Simulation summary

cubic HoNiSb(110) with a rhombohedral BaTiO3(11-20) overlayer
functional: r²SCAN+rVV10 with HSE06 band edges
remark: 4f levels left out
valence band step from the substrate to the film: -3.34 eV
conduction band step from the substrate to the film: -0.09 eV

B19 WIr
functional: r²SCAN
maximum phonon energy: 27 meV

intermetallic Mn3Rh (Immm, orthorhombic)
functional: r²SCAN
electric field gradient Vzz at Rh: -1.01 ×10²¹ V/m²
asymmetry parameter η of the Rh EFG tensor: 0.48

titanium nitride (TiN)
functional: PBEsol, harmonic, on the crystal relaxed again in that
zone-centre transverse optical phonon frequency: 535 cm⁻¹

NdFe2Ge2 (I4/mmm)
functional: r²SCAN
local magnetic moment on Fe excluding 4f moments: 2.82 μ_B
local magnetic moment on Ge excluding 4f moments: -0.06 μ_B

strontium platinum selenide (Sr2PtSe) (R-3m, rhombohedral)
functional: GGA-PBEsol
remark: doubtful
one-third of the trace of the high-frequency dielectric tensor: 8.513
directionally averaged long-wavelength refractive index: 2.918

copper mercury manganese oxide (CuHgMn2O6) (C2/m, monoclinic)
functional: r²SCAN+U
E_form: -1.33 eV atom⁻¹

CaHAsO4·2H2O (Cc), holes
functional: r²SCAN + SOC
remark: The holes are so heavy that they may hop rather than move in bands, which the calculation assumes
S at carrier concentration 1e+18 cm⁻³ and T = 300 K: 766 uV/K
S at carrier concentration 1e+19 cm⁻³ and T = 300 K: 568 uV/K
S at carrier concentration 1e+20 cm⁻³ and T = 300 K: 369 uV/K
S at carrier concentration 1e+21 cm⁻³ and T = 300 K: 170 uV/K

Ca2Zr2S3O3 (Fmm2, orthorhombic)
functional: GGA-PBEsol
cell volume per atom: 17.7 A^3/atom

Ba2Au2Bi (Immm)
functional: r²SCAN+rVV10
reflectance (λ = 450 nm): 52 %
reflectance (λ = 550 nm): 50 %
reflectance (λ = 633 nm): 47 %
reflectance (λ = 650 nm): 48 %

intermetallic Y3MgFe (C2/m, monoclinic)
functional: r²SCAN
ρλ figure of merit along the worst transport axis: 44.3 ×10⁻¹⁶ Ω m²

TiAsTe (Immm, orthorhombic), positive charge carriers (holes)
functional: r²SCAN + SOC
remark: The undoped crystal's own electrons and holes change the coefficient by 10 μV/K or more up to 10²¹ per cm³ at 300 K, up to 10²¹ at 600 K and up to 10²¹ at 900 K, and the second set's often at heavier doping and lower temperature too. Those values, of which some even have their sign reversed, hang on the overlap, and on giving electrons and holes the same relaxation time. r2SCAN can close a real gap. HSE06 gives these bands no gap
S at carrier concentration 1e+18 cm⁻³ and T = 900 K: -22 uV/K
S at carrier concentration 1e+19 cm⁻³ and T = 900 K: -21 uV/K
S at carrier concentration 1e+20 cm⁻³ and T = 900 K: -14 uV/K
S at carrier concentration 1e+21 cm⁻³ and T = 900 K: 36 uV/K

intermetallic CrIr5 (Cmmm, orthorhombic)
functional: r²SCAN
ε″ (interband, 3 eV): 24
ε″ (interband, 5 eV): 7.3

CdSnSbP (I2_12_12_1, orthorhombic)
functional: r²SCAN+rVV10
B0: 53 GPa

Ta2WCB2 (Amm2, orthorhombic)
functional: PET-MAD-S 1.6 (machine-learned potential)
remark: doubtful: it relaxed to a cell whose proportions differ from the given one's by over 8%
minimum optical phonon frequency ω_min at the Γ point (imaginary modes negative): 98.00 cm⁻¹

CsVF3 (Pm-3m)
functional: r²SCAN+U
average Bader volume per Cs atom: 28.2 Å^3
average Bader volume per V atom: 10.6 Å^3
average Bader volume per F atom: 13.3 Å^3

zinc-blende MgTe
functional: DFT-LDA
one-third of the trace of the high-frequency dielectric tensor: 5.619
directionally averaged long-wavelength refractive index: 2.370
birefringence (ne − no): 0.000

Ba2AgZn2 (Amm2)
functional: r²SCAN
Bader partial charge averaged over Ba sites: 1.12 e
Bader partial charge averaged over Ag sites: -0.84 e
Bader partial charge averaged over Zn sites: -0.70 e

a-HfO2 covered by BaPt
functional: r²SCAN with HSE06 band edges
remark: a learned potential made the glass; doubtful
p-type barrier height: 4.613 eV

(103)-oriented intermetallic Sc3TiNi4 surface (P4/mmm, tetragonal), without spin polarization
functional: r²SCAN
surface energy: 1.65 J/m²

Zn2SiAs3 (Imm2, orthorhombic)
functional: r²SCAN
Bader partial charge averaged over Zn sites: 0.56 e
Bader partial charge averaged over Si sites: 1.43 e
Bader partial charge averaged over As sites: -0.85 e

strontium copper neptunium oxide (SrCuNpO5) (P-1, triclinic)
functional: r²SCAN
computed smallest direct band-gap energy Eg,dir: 0.64 eV
computed band gap including spin-orbit coupling: 0.56 eV

thallium vanadium oxide (TlV4O8) (Cm, monoclinic)
functional: r²SCAN+U
magnetic polarization J: 0.39 T

MgHf2Ir2 (P4/mbm)
functional: r²SCAN
computed energy gap: 0.00 eV